## Na3 Np1 S6 Zr2 (C2/m)
DFT (r2SCAN) results
energy above hull: 32 meV/atom
cohesive energy: 4.84 eV/atom
states at Fermi level: 0.35 per eV per atom
unenhanced Sommerfeld coefficient: 9.8 mJ/(mol K²)
density: 4.47 g/cm³
formation energy with spin-orbit coupling: -1.766 eV/atom